| crystal | symmetry | system | functional | activation energy for migration in all three dimensions [eV] |
|---|---|---|---|---|
| ordered Cd$_{0.2}$Zn$_{0.8}$Se | I$\bar{4}$m2, no. 119 | Se$_{i}$ diffusion, path: the easiest that leads in all three directions | r2SCAN on a learned potential's paths | 0.83 |
| barium nickel fluoride | Cmc2$_1$, no. 36 | vacancy-mediated barium self-diffusion, ion charge: 2, path: the easiest that leads in all three directions | r2SCAN+U on a learned potential's paths | 3.56 |
| antiperovskite Ca3SnO | Pm-3m | Ca migration by the interstitial mechanism, charge: 2, path: the easiest that leads in all three directions | r2SCAN on a learned potential's paths | 0.32 |